DFT results

With r²SCAN, we obtain for D88 Zr5Si3 (at 300 K) a median mean free path of heat-carrying phonons of 100 nm, a median phonon group velocity (heat-carrying modes) of 3.6 km s⁻¹ and a median relaxation time of heat-carrying phonons of 31 ps. With PBEsol+D3, we obtain for CdGeO3 (R-3c) (at 20 GPa) a CBM effective mass of 0.22 mₑ. Calculations on ThC (P-3m1) with r²SCAN yield a bulk modulus B_0 of 130 GPa. Measurements on ThC (Fm-3m) find a bulk modulus of 109 GPa. Calculations on a Bi dopant on an In site in ZnInGaO4 (R3m) with r2SCAN with HSE06 band edges (remark: further charges may be stable) yield an emission FWHM at 300 K for electron capture in charge state +2 of 0.61 eV. Calculations on electrons in Mg(BH4)2 (P42nm) with HSE06 + spin-orbit coupling yield a thermopower at 600 K for a doping level of 1e+18 cm⁻³ of -521 μV K⁻¹, a thermopower at 600 K for a doping level of 1e+19 cm⁻³ of -325 μV K⁻¹ and a thermopower at 600 K for a doping level of 1e+20 cm⁻³ of -146 μV K⁻¹. Calculations on Ag2CdGeS3Te (Cm) with HSE06 yield a computed bandgap energy of 1.2 eV. With r2SCAN+rVV10 shifted to the HSE06 gap, we obtain for SeF (P1) a computed absorption edge offset above E_g of 0.07 eV, an optical absorption edge at 10 μm⁻¹ (direct transitions only) of 2.91 eV, a 589 nm absorption coefficient due to k-conserving transitions of 0.00 per μm and an ideal PCE at 0.5 μm absorber thickness (direct transitions only) of 11.7 %. Calculations on a vacancy on the Al sublattice in AlAs (in the growth that favours it most) with r2SCAN with HSE06 band edges yield a formation energy at the VBM for charge state +1 of 2.75 eV, a formation energy at the VBM for charge state -1 of 4.01 eV, a formation energy at the VBM for charge state -2 of 5.10 eV and a formation energy at the VBM for charge state -3 of 6.74 eV. Calculations on In4Se3S (P63mc) with the study of doping limits (r2SCAN+rVV10, against HSE06's band edges) yield an n-type pinning energy below the CBM of -0.72 eV and a p-type doping limit above the VBM of -0.14 eV. With r²SCAN, we obtain for ScPt6Sb (P4/mmm) an EFG V_zz (Sc) of 0.15 ×10²¹ V/m², a quadrupole asymmetry parameter for scandium of 0.00, a magnitude of C_Q(Sc) of 0.803 MHz, a maximum scandium nuclear quadrupole resonance (NQR) frequency of 0.172 MHz, an EFG V_zz (Sb) of 3.20 ×10²¹ V/m² and a quadrupole asymmetry parameter for antimony of 0.00. Calculations on Hf2Pd3Zn2 (C2/m) with r²SCAN yield an elastic stiffness constant C44 of 23.1 GPa, an elastic stiffness constant C55 of 54.1 GPa, an elastic stiffness constant C66 of 37.9 GPa, an elastic stiffness constant C15 of -6.4 GPa, an elastic stiffness constant C25 of -15.6 GPa and an elastic stiffness constant C35 of -15.1 GPa. Calculations on Ru2CrGe (P4/mmm) with r²SCAN yield a number of 4p electrons per germanium atom in filled states of 2.7 and a centroid of the occupied Ge 4p PDOS (E_F = 0) of -4.61 eV. With r2SCAN with HSE06 band edges, we obtain for an Al interstitial in LaAlO3 (Cmcm) (remark: further charges may be stable) a (1+/3+) CTL above the VBM of 4.37 eV and a (1+/3+) CTL below the CBM of 1.71 eV. Calculations on the Al0.4375Ga0.5625Sb–InAs heterointerface grown on InAs(001) with HSE06 + spin-orbit coupling yield a band offset CBM(InAs) − CBM(Al0.4375Ga0.5625Sb) of -1.253 eV, a band offset VBM(Al0.4375Ga0.5625Sb) − VBM(InAs) of 0.439 eV, a computed bandgap of Al0.4375Ga0.5625Sb of 1.113 eV and a computed bandgap of InAs of 0.300 eV. Calculations on n-type carriers in weberite Ca2Sb2O7 with HSE06 + spin-orbit coupling yield a thermopower at 900 K for a doping level of 1e+18 cm⁻³ of -498 μV K⁻¹, a thermopower at 900 K for a doping level of 1e+19 cm⁻³ of -303 μV K⁻¹ and a thermopower at 900 K for a doping level of 1e+20 cm⁻³ of -128 μV K⁻¹. With r²SCAN, we obtain for VW (Imma) a shear modulus of 74.4 GPa, a modulus of elasticity of 203 GPa, a Poisson's ratio ν of 0.37, a ρ_calc of 13.4 g/cm^3, a bulk modulus of 254 GPa and a universal anisotropy factor A_U of 0.47. Calculations on AgPd3S4 (P4_2/m) with r²SCAN yield an EFG V_zz (Ag) of 13.6 ×10²¹ V/m², a quadrupole asymmetry parameter for silver of 0.00, an EFG V_zz (S) of -3.90 ×10²¹ V/m², a quadrupole asymmetry parameter for sulfur of 0.33, a magnitude of C_Q(S) of 6.55 MHz and a maximum sulfur nuclear quadrupole resonance (NQR) frequency of 3.33 MHz. With r2SCAN+rVV10, we obtain for amorphous Sb40Se52Te8 (remark: a learned potential made the glass; this method failed its lab check; its conductivities tend to be low) a κ_AF at 300 K of 0.179 W m⁻¹ K⁻¹ and a thermal diffusivity α at 300 K of 0.141 mm²/s. Calculations on a Sn dopant on an In site in ordered In1.5Al0.5O3 (R-3) with HSE06 (remark: further charges may be stable) yield a (0/1+) CTL above the VBM of 3.31 eV and a (0/1+) CTL below the CBM of 0.03 eV. With r²SCAN, we obtain for Mn3NiP4 (Pm) a shear modulus of 109 GPa, a modulus of elasticity of 247 GPa, a Poisson's ratio ν of 0.13, a ρ_calc of 5.92 g/cm^3, a bulk modulus of 112 GPa and a universal anisotropy factor A_U of 0.19. With r2SCAN with HSE06 band edges, we obtain for a vacancy on the Ga sublattice in ordered GaAs0.25P0.75 (P-43m) (in the growth that favours it most) (remark: further charges may be stable) a formation energy at the VBM for charge state +3 of 2.10 eV, a formation energy at the VBM for charge state +2 of 2.58 eV, a formation energy at the VBM for charge state +1 of 2.62 eV, a formation energy at the VBM for charge state 0 of 3.77 eV, a formation energy at the VBM for charge state -1 of 4.20 eV and a formation energy at the VBM for charge state -2 of 4.93 eV. Calculations on YPdGa (Pnma) with r²SCAN yield an average phonon frequency of the Y atoms of 126 cm⁻¹, an average phonon frequency of the Pd atoms of 112 cm⁻¹ and an average phonon frequency of the Ga atoms of 149 cm⁻¹. With PET-OMAD-S (machine-learned potential), we obtain for ZnCN2 (R-3m) (remark: without LO-TO splitting) a top zone-centre optical mode of 2056 cm⁻¹. With HLE16, we obtain for ordered CdS0.2Te0.8(100) surface (I-4m2) (4.5 Å film) an E_vac − E_CBM of 4.3 eV. Calculations on W4B3 (Imm2) with GGA-PBEsol yield a volume of 11 Å3/atom. Calculations on TaPd5Zn (P4/mmm) with r²SCAN yield a computed band gap including spin-orbit coupling of 0.00 eV. With r2SCAN+U, we obtain for SrCaMnWO6 (F-43m) an E_form of -2.7 eV per atom. With r2SCAN+U and HSE06, we obtain for monoclinic Bi3FeMo2O12 a static relative permittivity of 26. Calculations on AgIrF6(10-14) surface (R-3) (outermost layer F, subsurface F, from the bulk band edges) with HSE06 yield an E_vac − E_CBM of 7.4 eV. Calculations on YPtAs(0001) surface (P6_3/mmc) with r²SCAN yield an E_surf of 1.4 J/m². With PET-OMAD-S (machine-learned potential), we obtain for La4Ag3Zn (P4/mmm) (at 2 GPa) (remark: doubtful: it relaxed to a cell whose proportions differ from the given one's by over 8%) a lowest optical phonon frequency at Γ (imaginary shown as negative) of 37.61 cm⁻¹. Calculations on CuGeO3 (P-1) with r2SCAN+U yield an E_above_hull of 39 meV/atom and a ρ_calc of 5.41 g/cm^3. In experiments on CuGeO3 (Pmma), the density is 5.1 g/cm³ (300 K).